DFT results

Zn₃Cs₂S₄ (Ibam) by HSE06 -> cell volume (Z = 4) 943.6 Å³, volume per atom 26.21 Å³
WLaBaKO₆ (F4̄3m) by PBEsol -> cell volume (40 atoms) 626.3 Å³, volume per atom 15.66 Å³
MoZrS₄ (P6̄m2) by LDA -> cell volume 112.9 Å³, number of atoms in the cell 6, volume per atom 18.82 Å³
CaScCH (P6₃mc) by r2SCAN -> cell volume (Z = 2) 127.8 Å³
Na₆TeO₆ (P2₁/c) by r2SCAN -> cell volume (Z = 2) 311.0 Å³
Sm2Ti2O5S2 (I4/mmm) by PBEsol -> cell volume (22 atoms) 330.0 Å³, volume per atom 15.00 Å³
PbAl₄Ni (P4/mmm) by LDA -> cell volume 111.1 Å³, number of atoms in the cell 6
ZrMg₃B₆O₁₄ (Cm) by r2SCAN -> cell volume (48 atoms) 392.6 Å³
TiPbSr₂O₆ (P4/mmm) by PBEsol -> cell volume 134.8 Å³, number of formula units Z 1, volume per atom 13.48 Å³
Sb4SeS2 (R-3m) by rev-vdW-DF2 -> cell volume (hexagonal axes, 21 atoms) 561.6 Å³
In₂Li₂SiS₆ (Cc) by r2SCAN -> cell volume (44 atoms) 983.4 Å³
double perovskite Cs2AgInF6 (Fm-3m) by PET-OMAD-S (machine-learned potential) -> cell volume 731.2 Å³, number of atoms in the cell 40